{"formula": "CsKAuSn", "sg": "I-42m", "xc": "DFT (r2SCAN)", "volume of the unit cell [Å³]": 1546, "number of atoms in the cell": 32}
{"formula": "ordered Mg0.25Zn0.75O", "sg": "Cm", "xc": "PET-OMat-S (machine-learned potential)", "cell volume V (32 atoms) [Å³]": 395.5, "volume per atom [Å³]": 12.36}
{"formula": "15R-silicon carbide", "xc": "non-SCC DFTB (tight binding)", "unit-cell volume (hexagonal axes, 30 atoms) [Å³]": 316.3}
{"formula": "LuSbO4", "sg": "I41/a", "xc": "r2SCAN+D3(BJ)", "unit cell volume [Å³]": 287.3, "number of atoms in the cell": 24}
{"formula": "NbSi", "sg": "P213", "xc": "DFT (PBEsol)", "conventional cell volume (Z = 4) [Å³]": 125.9, "volume per atom [Å³]": 15.73}
{"formula": "hafnium disulfide (HfS2)", "sg": "Pca21", "xc": "DFT (PBEsol)", "unit cell volume (12 atoms) [Å³]": 228.5}
{"formula": "AgMo3", "sg": "P4/mmm", "xc": "DFT (PBEsol)", "conventional cell volume (Z = 1) [Å³]": 62.94}
{"formula": "wolframite indium tantalate", "xc": "PET-MAD-S 1.6 (machine-learned potential)", "cell volume [Å³]": 144.3, "number of atoms in the cell": 12}